Calculated properties

1. GeV3O9 (space group Cc): DFT-HSE06 phonon mean free path at which the normalized cumulative κL reaches 0.5 (BTE with HSE06, T = 300 K) 7.6 nm, four-phonon scattering fraction for heat-carrying phonons at 300 K (BTE, HSE06) 34.0 %, HSE06 gain in phonon thermal conductivity at 300 K on removing isotope scattering 0.07 %
2. ferrous pseudobrookite (iron dititanate): DFT-HSE06 phonon mean free path at which the normalized cumulative κL reaches 0.5 (BTE with HSE06, T = 300 K) 50.7 nm, four-phonon scattering fraction for heat-carrying phonons at 300 K (BTE, HSE06) 8.7 %